Simulation summary

HgAl2Te4 (P-42m) by at 0 K, r2SCAN+rVV10 → largest component of the clamped Pockels tensor 10.18 pm/V, largest n³r at constant strain 250.7 pm/V, maximum clamped electro-optic figure of merit n³r/ε (ε along the field) 18.39 pm/V
K4LiTa3O10 (P63mc, hexagonal) by at 0 K, r2SCAN → largest component of the clamped Pockels tensor 5.20 pm/V, largest n³r at constant strain 25.0 pm/V, maximum clamped electro-optic figure of merit n³r/ε (ε along the field) 3.45 pm/V
NaVO3 (Cc, monoclinic) by at 0 K, r2SCAN → largest component of the clamped Pockels tensor 42.33 pm/V, largest n³r at constant strain 463.1 pm/V, maximum clamped electro-optic figure of merit n³r/ε (ε along the field) 18.76 pm/V
ThHf(CN2)N2 (P3m1, trigonal) by at 0 K, r2SCAN → largest component of the clamped Pockels tensor 11.06 pm/V, constant-strain EO figure of merit n³r in the most favorable direction 151.0 pm/V, maximum clamped n³r/ε (ε along the applied field) 6.77 pm/V